DFT results

When the (1 1 0) surface plane of triclinic ordered In₀.₂₅Ga₁.₇₅O₃ [P-1] (terminated by 3 O over InGa₃O₅, from the bulk band edges) is calculated with HSE06, the surface EA is 3.91 eV.
We ran r2SCAN on the (1 0 0) surface plane of orthorhombic Al₂HfO₅ [Cmcm] (terminated by Al₂HfO₅ over Al₂HfO₅, from the bulk band edges) and found that its surface EA is 0.60 eV.
We ran r2SCAN on the (1 0 0) surface plane of gamma-silicon nitride [Fd-3m] (terminated by half a layer of Si over Si₂N₄, from the bulk band edges) and found that its surface EA is 3.06 eV. As measured, Si3N4 (amorphous) has a surface electron affinity of 2.1 eV.
When the (1 0 0) surface plane of triclinic Sr₂P₄O₁₂·6H₂O [P-1] (terminated by OH₂ (out of PO₃H₂) over Sr, O, 2 O, PO₂ (out of PO₃H₂) and H, from the bulk band edges) is calculated with r2SCAN, the surface EA is 1.06 eV.
We ran r²SCAN+rVV10 on the (1 5 1) surface plane of orthorhombic Ba₄In₂O₇ [Cmcm] (terminated by half a layer of Ba over InO₂, from the bulk band edges) and found that its surface EA is 1.10 eV.
We ran HSE06 on the (1 1 1) surface plane of orthorhombic Cu₂ZnSiSe₂S₂ [Fmm2] (terminated by half a layer of Zn over S, from the bulk band edges) and found that its surface EA is 3.98 eV.
We ran r2SCAN on the (0 0 1) surface plane of tetragonal Hf₂Pd₂InBi [I-42d] (terminated by half a layer of Pd over Hf₂InBi, from the bulk band edges) and found that its surface EA is 3.77 eV.
We ran HSE06 on the (0 0 1) surface plane of tetragonal BZO [I4/mcm] (terminated by BaO over ZrO₂, from the bulk band edges) and found that its surface EA is -0.08 eV.
When the (11-20) surface of BaTlAs [P3m1] (9.2 Å film) is calculated with r²SCAN+D4, the surface EA is 2.60 eV.
When the (010) surface of Ba2GeO2Te2 [P21/m] (15.9 Å film) is calculated with HSE03, the surface EA is 3.54 eV.
When the (0 0 1) surface plane of orthorhombic barium chromate [Cmcm] (4.0 Å thick) is calculated with TASK, the surface EA is 3.36 eV.
We ran HSE06 on a free-standing 2D crystal of WMoVSe₆ and found that its EA is 4.99 eV.